At the r2SCAN level, Hf₂N₂O (space group P1, #1) shows a mean atoms-in-molecules (AIM) basin volume for Hf of 10.7 Å3, a mean atoms-in-molecules (AIM) basin volume for O of 13.1 Å3 and a mean atoms-in-molecules (AIM) basin volume for N of 14.4 Å3. At the r2SCAN level, V2W2Al (space group C2/m) shows a shear modulus of 102 GPa, a Young's modulus of 262 GPa, a Poisson's coefficient ν of 0.28, a calculated density of 11.2 g/cm³, a modulus of hydrostatic compression of 201 GPa and a universal anisotropy of 0.36. At the HSE06 level, Li2CaSn2Te4 (space group R-3m) shows a calculated band gap of 1.57 eV. At the r2SCAN level, AgF₆GaZn (space group P3̄1c, #163) shows a static k value of 6.2. At the r2SCAN level, half-Heusler BiPdY (space group F4̄3m, #216) shows a r2SCAN-calculated adhesion work of the interface with (0001) sapphire of 1.13 J m⁻², an interfacial energy with sapphire(0001) (r2SCAN) of 1.88 J m⁻² and a W_adh/(2γ_film) on a sapphire(0001) substrate calculated with r²SCAN of 0.50. According to r2SCAN, Y3AlN (space group Pm-3m) (-1.6% biaxial strain in the (111) plane) has a phonon resistivity ρph perpendicular to c at T = 300 K of 24.09 micro-ohm cm, a c-axis electron-phonon resistivity at 300 K of 24.49 micro-ohm cm, an electron-phonon coupling constant λ of 0.220 and an electronic MFP λe (T = 300 K) of 9.437 nm. At the HSE12 level, the (10-10) surface of Mg2Ge (space group P-62m) (6.2 Å film) (remark: doubtful) shows a DOS near EF (about ±0.2 eV) of 0.436 states/eV per atom. According to r2SCAN+rVV10, Bi₃SbTe₆ (space group R3̄m, #166) has a calculated density of 7.29 g/cm³, a formation energy ΔEcp relative to the most competing phases of -2 meV per atom and an atomisation energy per atom of 2.78 eV atom⁻¹. At the r2SCAN level, TiCu4Al (space group Cmmm) shows an atomic volume of 12.7 Å^3/atom. At the r2SCAN+rVV10 level, Bi₃Rb₃S₈Sn (space group R3̄m, #166) shows an electron effective mass of 0.54 mₑ. According to r2SCAN, alpha-Sr2VO4 (space group I4/mmm) (-1.5% biaxial strain in the (100) plane) has a net spin moment of 0.14 Bohr magnetons per atom. According to r2SCAN+rVV10, C₁₂H₈F₂OS (space group P1̄, #2) has a number of electrons in occupied 3p states per S atom of 1.7, a centre of gravity of the occupied S 3p states with respect to the top of the valence band of -7.94 eV, a number of electrons in occupied 2p states per F atom of 5.4 and a centre of gravity of the occupied F 2p states with respect to the top of the valence band of -4.43 eV. At the r2SCAN level, L12 FePd₃ (-1.6% uniaxial strain along [110]) shows a DOS near EF (about ±0.2 eV) of 0.547 states/eV per atom, a Fermi-surface average of vF of 3.732 10⁵ m/s, a degree of spin polarisation around EF of -48.98 %, a maximum local spin moment of 3.574 μB, a ΔE vs. the undeformed cell of 2.579 meV per atom and a uniaxial stress (+ tensile, − compressive) of -3.702 GPa. Experiment gives unstrained FePd3 (Cu3Au type, Pm-3m) an ordered moment of 3.1 μB (for Fe, atomically ordered, neutron diffraction). According to r2SCAN+rVV10, the MgCl₂ (0001) (P3̄m1)/LiCl (100) (Fm3̄m) interface has a W_sep of 0.173 J m⁻², a shortest nearest-neighbor distance across the interface of 3.45 Å and a potential step due to the interface dipole of 0.0906 eV. At the r2SCAN level, Ga₂GePtSr (space group Imm2, #44) shows an atomic volume of 20.0 Å^3/atom. At the HSE06 level, Li15MnO7N (space group Pm) shows a calculated band gap of 4.44 eV.